compound  method  remark  work of separation [J/m²]
hexagonal yttrium disilicide (10$\bar{1}$1)/orthorhombic strontium carbonate (101) stack  r2SCAN+rVV10  this method failed a lab check: work of separation  0.49
cubic aluminum(110)/monoclinic vanadium tetrasulfide (010) stack  r2SCAN+rVV10  this method failed a lab check: work of separation  1.45